Within DFT (r2SCAN), jacobsite (MnFe₂O₄) (start: r²SCAN) is found to have a starting DFT (r2SCAN) gap for G0W0 of 0.13 eV. O'3-NaNiO2 in C2/m (start: r²SCAN) was studied in DFT (r2SCAN), where its starting DFT (r2SCAN) gap for G0W0 equals 0.49 eV. Cr1 O4 Ta1 in Cmmm, #65 (start: r²SCAN) was studied in DFT (r2SCAN), where its starting DFT (r2SCAN) gap for G0W0 equals 1.01 eV.